{"compound": "orthorhombic TaLiCs2Se4", "space_group": "Fddd", "method": "r²SCAN+rVV10", "E_f [eV/atom]": -1.4}
{"compound": "tetragonal WTi2Ge2", "space_group": "P4/mbm", "method": "optB88-vdW", "E_f [eV/atom]": -0.4}
{"compound": "Ra4SO3", "space_group": "C2/m", "method": "DFT (PBEsol)", "E_f [eV/atom]": -2.2}
{"compound": "Rh2CrAl", "space_group": "P4/mmm", "method": "r2SCAN meta-GGA", "E_f [eV/atom]": -0.7}
{"compound": "Ti5CrSn2O", "space_group": "Cm", "method": "HSE06 hybrid DFT", "remark": "doubtful: it includes the strain energy of another functional's geometry", "E_f [eV/atom]": -0.7}
{"compound": "tetragonal ZnAu2GeTe4", "space_group": "I-4", "method": "SCAN+rVV10", "E_f [eV/atom]": -0.1}
{"compound": "YGaSe3", "space_group": "R3m", "method": "MACE-MPA-0+D3(BJ) (machine-learned potential)", "E_f [eV/atom]": -1.2}
{"compound": "triclinic TiInPbBr6", "space_group": "P1", "method": "r²SCAN+U+rVV10", "E_f [eV/atom]": -1.1}
{"compound": "Mg3HgRhNi", "space_group": "C2", "method": "PET-OMat-S (machine-learned potential)", "E_f [eV/atom]": -0.2}
{"compound": "hexagonal Sn4Zr5", "space_group": "P63/mcm", "method": "r2SCAN meta-GGA", "E_f [eV/atom]": -0.6}
{"compound": "red bronze KMo3O9", "space_group": "C2/m", "method": "vdW-DF-cx", "E_f [eV/atom]": -2.1}
{"compound": "monoclinic Ca4LaO10B3", "space_group": "Cm", "method": "LAK", "E_f [eV/atom]": -3.2}